DFT results

[HSE06] SV (space group P63/mmc, no. 194): Λ_50 at 300 K (phonon BTE, HSE06) = 61.8 nm, HSE06-BTE ratio of four-phonon to total scattering for heat-conducting modes at T = 300 K = 6.0 %
[HSE06] Ga5P3Te3 (space group Pmm2): Λ_50 at 300 K (phonon BTE, HSE06) = 36.3 nm, HSE06-BTE ratio of four-phonon to total scattering for heat-conducting modes at T = 300 K = 14.9 %
[HSE06] Cu(IO3)2 (space group P21): Λ_50 at 300 K (phonon BTE, HSE06) = 12.4 nm, HSE06-BTE ratio of four-phonon to total scattering for heat-conducting modes at T = 300 K = 17.4 %